First-principles data

We ran r²SCAN with HSE06 band edges on a F dopant on an O site (FO) in LuBi3O6 [R-3, rhombohedral] (site 18f at 0.02 0.17 0.87, in the growth that favours it most) and found that its energy of formation for net charge +1 with the electron chemical potential at the VBM is -1.92 eV and its energy of formation for net charge -1 with the electron chemical potential at the VBM is 3.71 eV.